First-principles data

formula	symmetry	functional	bulk modulus by the RPA [GPa]
zirconium aluminum germanide (ZrAl2Ge)	I4/mmm	the RPA on the bulk modulus (on r²SCAN's orbitals)	109.4